Calculated properties

Within r²SCAN+U, LuVO3 perovskite is found to have an energy above hull of 0.0 meV/atom and a density of 8.31 g/cm³. Within r2SCAN, orthorhombic KSi2N3 in Cmc2_1, orthorhombic is found to have an elastic constant (C44) of 137 GPa, an elastic constant (C55) of 93.2 GPa and an elastic constant (C66) of 111 GPa. Within r2SCAN, orthorhombic Sr3Ag4Zn4 intermetallic in Immm, orthorhombic is found to have a plasma frequency of 4.68 eV, a rms Fermi velocity of 6.30 ×10⁵ m/s, a resistivity times mean free path of 15.4 ×10⁻¹⁶ Ω m², a lowest plasma frequency of 4.45 eV, a highest plasma frequency of 5.10 eV and a resistivity times mean free path along best axis of 13.0 ×10⁻¹⁶ Ω m². Within LDA, SrCaBr4 in Cmmm is found to have a formation energy of -2.4 eV/atom. Within r²SCAN with spin–orbit coupling, tetragonal Fe4CuZn4 intermetallic in I4/mmm, tetragonal is found to have an orbital moments (spins along c, Cu) of -0.003 μB and an orbital moments (spins along a, Cu) of 0.000 μB. Within r²SCAN+U, rhombohedral lanthanum molybdenum oxide La7Mo7O30 in R-3, rhombohedral is found to have a rms displacement along one axis at 298 K (La) of 0.080 Å, a rms displacement along one axis at 298 K (Mo) of 0.064 Å and a rms displacement along one axis at 298 K (O) of 0.091 Å. orthorhombic scandium copper germanide Sc3Cu4Ge4 in Immm, orthorhombic was studied in PBEsol, where its formation energy equals -0.6 eV/atom. Within r²SCAN+rVV10, trigonal Sn2Sb2Se5 in P-3m1, trigonal is found to have a gap slope with pressure of -81.9 meV/GPa, a theoretical gap slope with log volume of 3.14 eV, a theoretical least direct gap slope with log volume of 5.55 eV and a hydrostatic bulk modulus of 38.4 GPa. amorphous copper-zirconium-nickel-boron (44 at.% Cu, 29 at.% Zr, 16 at.% Ni and 11 at.% B) was studied in r2SCAN (remark: a learned potential made the glass), where its density equals 7.69 g/cm³. tetragonal Mg2RhGa8 intermetallic in P4/mmm, tetragonal was studied in r2SCAN, where its field gradient Vzz (Mg) equals 0.44 ×10²¹ V/m², its field gradient's asymmetry (Mg) equals 0.00, its quadrupole coupling size (Mg) equals 2.10 MHz and its highest NQR line (Mg) equals 0.629 MHz. wolframite-type MgMoO4 in P2/c, monoclinic was studied in r2SCAN, where its mean electron effective mass equals 2.20 m_e. Within r²SCAN+rVV10, the Sb(01-12)–1L-PdSe2 interface is found to have a unrelaxed work of separation of 0.358 J/m², a spacing of 3.16 Å, a work function of the contact of 4.25 eV and a change of vacuum level on adding the sheet of 0.275 eV. Sc5HfAs6 in C2/m was studied in r2SCAN, where its formation energy equals -1.5 eV/atom. Ru hopping between interstitial positions in Si (net charge 0, unpaired electrons: 2) was studied in RPA+ on r²SCAN's orbitals (remark: By the program's test, r2SCAN's top is a crossing of two electronic states, and not a smooth saddle; r2SCAN's gap at that k-point is only 0.41 eV in one structure, and the RPA is unsure at small gaps), where its migration barrier (in all three dimensions) equals 1.11 eV. monoclinic Sr2AuIn3 intermetallic in Cm, monoclinic was studied in PBEsol, where its longitudinal speed of sound in a polycrystal equals 3.312 km/s, its transverse speed of sound in a polycrystal equals 1.827 km/s and its elastic Debye temperature equals 201.7 K. Hole transport in tetragonal BaBiSe2F in P4/nmm, tetragonal was studied in r²SCAN with spin–orbit coupling (remark: The undoped crystal's own electrons and holes change the coefficient by 10 μV/K or more up to 10¹⁹ per cm³ at 600 K and up to 10²⁰ at 900 K, and the second set's often at heavier doping and lower temperature too. Those values, of which some even have their sign reversed, hang on the gap, and on giving electrons and holes the same relaxation time. r2SCAN usually makes a gap too narrow. HSE06 gives these bands a gap of 0.54 eV), where its Seebeck coefficient at 600 K (doping 1e+18 per cm³) equals -261 μV/K, its Seebeck coefficient at 600 K (doping 1e+19 per cm³) equals 171 μV/K, its Seebeck coefficient at 600 K (doping 1e+20 per cm³) equals 266 μV/K and its Seebeck coefficient at 600 K (doping 1e+21 per cm³) equals 120 μV/K. Within r2SCAN, hexagonal yttrium ruthenium aluminum silicide Y3RuAl3Si2 in P-62m, hexagonal is found to have a resistivity times mean free path along worst axis of 47.4 ×10⁻¹⁶ Ω m². Within r2SCAN, orthorhombic calcium hafnium oxide Ca2HfO4 in Pbca, orthorhombic is found to have a mean on site force constant (Ca) of 140 N/m, a mean on site force constant (Hf) of 380 N/m and a mean on site force constant (O) of 174 N/m. Within r2SCAN, hexagonal Mg2SbN in P6_3/mmc, hexagonal is found to have a density of 4.61 g/cm³, an energy above competing phases of 41 meV/atom, a cohesive energy of 3.35 eV/atom and a states at Fermi level of 0.09 per eV per atom. Within r2SCAN, rhombohedral Mg4Rh2AgAu intermetallic in R-3m, rhombohedral is found to have an interband ε2 (3 eV) of 11 and an interband ε2 (5 eV) of 3.2. orthorhombic Y3Rh2Ga9 intermetallic in Immm, orthorhombic was studied in r2SCAN, where its resistivity times mean free path along worst axis equals 31.5 ×10⁻¹⁶ Ω m². the hexagonal platinum silicide Pt2Si3(0001) surface in P6_3/mmc, hexagonal (top layer Si, then Pt) was studied in r2SCAN, where its outer atoms move out from slab middle (Si) equals -0.22 Å. orthorhombic tantalum nickel boride Ta3NiB7 in Cmcm, orthorhombic was studied in r2SCAN, where its interband ε2 (0.5 eV) equals 74, its interband ε2 (0.75 eV) equals 45, its interband ε2 (1 eV) equals 34, its interband ε2 (1.25 eV) equals 31, its interband ε2 (1.5 eV) equals 31 and its interband ε2 (2 eV) equals 26. trigonal Hf5S2Se6Te2 in P3m1, trigonal was studied in rev-vdW-DF2, where its volume equals 25 Å³/atom.